{"formula": "GdMoO5", "sg": "#14", "xc": "r²SCAN", "volume [Å³ per atom]": 14.9}
{"formula": "non-crystalline 35TiO2–33ZrO2–32SiO2 (mol%)", "xc": "r2SCAN+rVV10", "remark": "a learned potential made the glass", "density [g/cm³]": 3.830, "Young's modulus [GPa]": 105.333, "mean coordination of the cations": 5.215, "mean bond length [Å]": 1.930, "formation energy [eV/atom]": -3.277}
{"formula": "RbRhTe2", "sg": "#164", "xc": "r²SCAN", "lowest optical phonon at the zone centre (negative if imaginary) [cm⁻¹]": 63.36, "mean lattice thermal conductivity at 300 K [W/(m K)]": 3.888, "lattice thermal conductivity across the c axis at 300 K [W/(m K)]": 4.960, "lattice thermal conductivity along the c axis at 300 K [W/(m K)]": 1.742, "mean lattice thermal conductivity at 300 K with a single isotope of each element [W/(m K)]": 3.941}
{"formula": "CaNi9Si2", "sg": "#141", "xc": "r²SCAN", "permittivity at 633 nm (ε1)": -8.4, "permittivity at 633 nm (ε2)": 24}
{"formula": "TiPd3Au2", "sg": "#65", "xc": "r2SCAN+rVV10", "volume [Å³ per atom]": 15.5}
{"formula": "In2TeO6", "sg": "#58", "case": "calculated at 300 K", "xc": "r²SCAN", "frequency below which heat is carried (50%) [cm-1]": 59, "frequency below which heat is carried (90%) [cm-1]": 125}
{"formula": "RbLaS2", "sg": "R3m", "case": "on the lattice of CsLaS2", "xc": "HSE06+BSE", "remark": "doubtful", "binding energy of the lowest direct exciton [eV]": 0.692, "energy of the lowest bright exciton [eV]": 3.179, "refractive index at 589 nm with excitons": 2.376}
{"formula": "YZr3N4", "sg": "#221", "xc": "r²SCAN", "elastic constant (C11) [GPa]": 499, "elastic constant (C12) [GPa]": 108, "elastic constant (C44) [GPa]": 142}
{"formula": "ScZrBi", "sg": "I4/mmm", "xc": "LDA", "density of states within about 0.2 eV of the Fermi level [states/eV per atom]": 1.079}
{"formula": "GaBiSe", "sg": "#12", "xc": "LDA", "remark": "doubtful: it includes the strain energy of another functional's geometry", "formation energy [eV per atom]": -0.28}
{"formula": "RbPuF6", "sg": "#148", "xc": "r2SCAN shifted to the HSE06 gap", "onset of direct absorption at 1 per μm [eV]": 3.86, "computed onset above band gap [eV]": 0.08, "onset of direct absorption at 10 per μm [eV]": 6.34, "direct absorption at 589 nm [per μm]": 0.00, "efficiency of an ideal solar cell 0.5 μm thick by direct absorption [%]": 0.1}
{"formula": "perovskite PrGaO3", "xc": "r²SCAN", "mean electron effective mass [electron masses]": 0.47}
{"formula": "normal spinel Mg2TiO4", "case": "H_i", "xc": "DD-RSH-CAM", "transition level above valence band (+1/0) [eV]": 5.18, "transition level below conduction band (+1/0) [eV]": 3.13, "transition level above valence band (0/-1) [eV]": 5.94, "transition level below conduction band (0/-1) [eV]": 2.36}
{"formula": "BaPbGeO4", "sg": "#19", "case": "calculated at 300 K", "xc": "r²SCAN", "median free path (heat carriers) [nm]": 32, "median speed (heat carriers) [km/s]": 1.7, "median lifetime (heat carriers) [ps]": 17}
{"formula": "MgPd3Sb", "sg": "P2/m", "xc": "r²SCAN", "quadrupole coupling size (Sb) [MHz]": 182, "highest NQR line (Sb) [MHz]": 50.0}
{"formula": "SiSe2", "sg": "#122", "case": "N_Se", "xc": "r2SCAN+rVV10 with HSE06 band edges", "remark": "further charges may be stable", "transition level above valence band (0/-1) [eV]": 0.57, "transition level below conduction band (0/-1) [eV]": 2.71}
{"formula": "non-crystalline 56ZnO–34SnO2–10WO3 (mol%)", "xc": "r2SCAN+rVV10", "remark": "a learned potential made the glass", "mean Born charge (O) [e]": -2.06, "mean Born charge (Sn) [e]": 4.05, "mean Born charge (W) [e]": 5.47, "mean Born charge (Zn) [e]": 2.23}
{"formula": "hexahydroborite (Ca[B(OH)4]2·2H2O)", "case": "holes in the valence band", "xc": "HSE06+SOC", "Seebeck coefficient at 900 K (doping 1e+18 per cm³) [μV/K]": 833, "Seebeck coefficient at 900 K (doping 1e+19 per cm³) [μV/K]": 635, "Seebeck coefficient at 900 K (doping 1e+20 per cm³) [μV/K]": 437, "Seebeck coefficient at 900 K (doping 1e+21 per cm³) [μV/K]": 241}
{"formula": "BaPdAlSi2", "sg": "I4mm", "xc": "r²SCAN", "density of states within about 0.2 eV of the Fermi level [states/eV per atom]": 0.334}
{"formula": "V8MoWAl2", "sg": "I4/mmm", "xc": "r2SCAN+SOC", "computed band gap [eV]": 0.00}
{"formula": "MgMoN2", "sg": "#194", "case": "vanadium replacing Mg, 1 in every 8 substituted", "xc": "r²SCAN", "substitution energy [eV]": 1.25}
{"formula": "ScNi5As", "sg": "#123", "xc": "r²SCAN", "quadrupole coupling size (As) [MHz]": 42.8, "highest NQR line (As) [MHz]": 21.4}
{"formula": "Sr2Pd4CuP3", "sg": "#115", "xc": "r²SCAN", "states at the Fermi level per eV per atom of its element (Sr 4d)": 0.36, "states at the Fermi level per eV per atom of its element (Pd 4d)": 0.40, "states at the Fermi level per eV per atom of its element (Cu 3d)": 0.14, "states at the Fermi level per eV per atom of its element (P 3p)": 0.57}
{"formula": "MgBe2Te3", "sg": "#9", "xc": "r²SCAN", "density [g/cm³]": 4.52, "energy above competing phases [meV/atom]": 45, "cohesive energy [eV/atom]": 3.31}
{"formula": "CdAs2", "sg": "I4122", "case": "C on As's site, in the growth that favours it most", "xc": "r2SCAN+rVV10 with HSE06 band edges", "formation energy with Fermi level at valence band top (charge 0) [eV]": 3.66, "formation energy with Fermi level at valence band top (charge -1) [eV]": 3.67}
{"formula": "Ni3Bi2Sb (310)", "sg": "#63", "case": "slab: large", "xc": "r²SCAN", "adsorption energy of H by r2SCAN [eV]": -0.512, "adsorption energy of CO by r2SCAN [eV]": -1.66, "adsorption energy of H less that of CO by r2SCAN [eV]": 1.15}
{"formula": "MgGaSbSe", "sg": "Pmn21", "case": "(011) surface", "xc": "r2SCAN+rVV10", "remark": "may be polar", "surface energy [J/m²]": 0.80}
{"formula": "Mg2InSbO6", "sg": "#146", "case": "under uniaxial strain of +1% in the [0001] direction", "xc": "GGA-PBEsol", "volume [Å³ per atom]": 11.3}
{"formula": "Sr2Ni4SnAs3", "sg": "#115", "xc": "r²SCAN", "colour CIELAB (L*)": 71, "colour CIELAB (a*)": 4, "colour CIELAB (b*)": 19, "colour CIELAB (C*)": 19}
{"formula": "TiMo2Ga", "sg": "#131", "xc": "r²SCAN", "remark": "the magnetic order is undecided", "net magnetic moment [μB per atom]": 0.00}
{"formula": "CuZn(110) on HfO2(100) (polar orthorhombic hafnia structure)", "xc": "r2SCAN+rVV10", "remark": "this method failed a lab check: a work of adhesion's change between two substrates", "work of separation [J/m²]": 0.92, "work of adhesion (at most twice the metal's surface energy) [J/m²]": 0.92, "contact angle [degrees]": 115}
{"formula": "AgNbSiS4", "sg": "P21/c", "xc": "r2SCAN+rVV10", "density [g/cm³]": 3.72, "energy above competing phases [meV/atom]": 46, "cohesive energy [eV/atom]": 4.69, "states at Fermi level [per eV per atom]": 0.26}